r2SCAN+rVV10 run on a-Al0.56Si0.26Hf0.18O0.69N0.69 (remark: a learned potential made the glass) finished: S_vib at T = 300 K = 1.67 k_B per atom, E_ZPE = 92.2 meV/atom
PBEsol+DMFT run on VWSe3Te in P3m1, #156 finished: γ = 20.892 mJ/(mol K²)
PBEsol+DMFT run on Ta2Re4Mo in C2/m finished: γ = 12.439 mJ/(mol K²)
PBEsol+DMFT run on iron monosilicide (FeSi) in Pm-3m, #221 finished: γ = 1.898 mJ/(mol K²) [experimental value: FeSi (cubic, P213): Sommerfeld coefficient = 5.1 mJ/(mol K²) (linear term below 0.1 K, from defect-induced carriers)]
r²SCAN run on CaAuZn in Pnma, #62 finished: E above hull = 0.0 meV/atom, E_coh = 2.99 eV per atom, DOS at EF = 0.52 per eV per atom, bare electronic specific heat coefficient γ = 3.69 mJ/(mol K²), mass density = 7.93 g/cm³, formation energy with SOC = -0.677 eV per atom
r²SCAN run on MgZrIn2 in Cmmm finished: E above hull = 71 meV/atom, E_coh = 3.35 eV per atom, DOS at EF = 0.37 per eV per atom, bare electronic specific heat coefficient γ = 3.52 mJ/(mol K²), mass density = 6.52 g/cm³
r²SCAN run on Ba5Si4 in C2/m, #12 finished: E above hull = 32 meV/atom, E_coh = 3.68 eV per atom, DOS at EF = 0.23 per eV per atom, bare electronic specific heat coefficient γ = 4.95 mJ/(mol K²), mass density = 4.39 g/cm³
r2SCAN+U run on Ba2CrWO6 in I4/mmm, #139 finished: phonon entropy at 50 K = 22 J/(mol K), phonon entropy at 100 K = 73 J/(mol K), phonon entropy at 200 K = 168 J/(mol K), phonon entropy at 298 K = 243 J/(mol K), phonon entropy at 600 K = 398 J/(mol K), phonon entropy at 1000 K = 521 J/(mol K)
r²SCAN run on beryllium selenide (BeSe) in P4_2/mnm, #136 finished: phonon entropy at 50 K = 3.4 J/(mol K), phonon entropy at 100 K = 12.6 J/(mol K), phonon entropy at 200 K = 30.4 J/(mol K), phonon entropy at 298 K = 45.0 J/(mol K), phonon entropy at 600 K = 75.8 J/(mol K), phonon entropy at 1000 K = 100.2 J/(mol K)
r²SCAN run on HfNi12Ga3 in P4/mmm, #123 finished: E above hull = 4 meV/atom, E_coh = 4.75 eV per atom, DOS at EF = 0.56 per eV per atom, bare electronic specific heat coefficient γ = 21.0 mJ/(mol K²), mass density = 9.89 g/cm³, formation energy with SOC = -0.331 eV per atom
r²SCAN run on ZrTiPt in Amm2, #38 finished: E above hull = 112 meV/atom, E_coh = 6.11 eV per atom, DOS at EF = 0.91 per eV per atom, bare electronic specific heat coefficient γ = 6.45 mJ/(mol K²), mass density = 10.25 g/cm³, formation energy with SOC = -0.758 eV per atom
PBEsol+DMFT run on Zr2PdGe2 in P4/mbm, #127, (100) face, 6.6-Å-thick slab finished: γ = 5.475 mJ/(mol K²)
r²SCAN run on ScPd2Zn in I4/mmm, #139 finished: E above hull = 0.0 meV/atom, E_coh = 4.23 eV per atom, DOS at EF = 0.37 per eV per atom, bare electronic specific heat coefficient γ = 3.52 mJ/(mol K²), mass density = 8.60 g/cm³
PBEsol+DMFT run on ordered W0.8Mo0.2Si2 in C2/m, #12, (001) face, 14.8-Å-thick slab finished: γ = 2.808 mJ/(mol K²)
PBEsol+DMFT run on NbNi2 in Fmmm, #69 finished: γ = 4.680 mJ/(mol K²)
r²SCAN run on HfTiCuZn in F-43m, #216 finished: E above hull = 71 meV/atom, E_coh = 4.25 eV per atom, DOS at EF = 0.67 per eV per atom, bare electronic specific heat coefficient γ = 6.36 mJ/(mol K²), mass density = 9.11 g/cm³, formation energy with SOC = -0.149 eV per atom